Calculated properties

r2SCAN+rVV10 with HSE06 band edges predicts that a Ru5Si3(100) contact to Ge(100), coincidence cell 3 (remark: this method failed a lab check: a barrier's change between two metals on one substrate) has an electron barrier of 0.719 eV and a hole barrier of -0.0477 eV.
r2SCAN+rVV10 predicts that delta-CsSnI3 has an energy above hull of 0.0 meV/atom, a cohesive energy of 2.79 eV/atom, a density of 4.84 g/cm³ and a formation energy with spin-orbit coupling of -1.053 eV/atom.
r²SCAN predicts that Pt7InGe2 (I4/mmm) has an absorption of a small sphere in water (400 to 700 nm) of 15 μm²/μm³ and an absorption of a small sphere in water (700 to 1350 nm) of 4.4 μm²/μm³.
r²SCAN gives amorphous Al37Y30Si25La8 oxide (remark: a learned potential made the glass) a static dielectric constant of 11.170.
HSE gives a (0 0 1)-oriented Zr5Ni2 surface (C2/c, monoclinic) (slab thickness = 9.3 Å) (remark: doubtful: it includes the strain energy of another functional's geometry) a surface energy of 1.7 J/m².
r2SCAN+rVV10 shifted to the HSE06 gap gives Rb2ThSnTe4 (P2/m, monoclinic) a theoretical onset above band gap of 0.74 eV, an onset of direct absorption at 10 per μm of 2.34 eV, a direct absorption at 589 nm of 0.94 per μm and an efficiency of an ideal solar cell 0.5 μm thick by direct absorption of 13.7 %.
r²SCAN predicts that SrB4O6F2 (P-1, triclinic) has an elastic constant (C24) of -6.5 GPa, an elastic constant (C25) of -1.8 GPa, an elastic constant (C26) of -21.6 GPa, an elastic constant (C34) of -13.4 GPa, an elastic constant (C35) of -2.0 GPa and an elastic constant (C36) of -2.9 GPa.
r2SCAN+U gives a (0 1 0)-oriented LiMnPO4 surface (Cmcm, orthorhombic) (outermost layer half a layer of O, subsurface Li) a moment within spheres of topmost atoms (Mn) of 4.18 μB.
r2SCAN+rVV10 gives SrMg(110)/GdNbO4(110) a shortest distance across of 2.41 Å and an interface dipole of 1.56 eV.
r²SCAN predicts that the 193Ir Mössbauer parameters of ordered ZrFeIrGa0.5Al0.5 (P-4m2, tetragonal) has an isomer shift against Ir metal (Ir) of 0.84 mm/s.
r²SCAN gives Rb5CuBiSb (R3m) a formation energy of -0.4 eV per atom.
r²SCAN gives La3AcH8 (Pm-3m, cubic) a nearest neighbours (La–H) of 2.46 Å and a nearest neighbours (Ac–H) of 2.55 Å.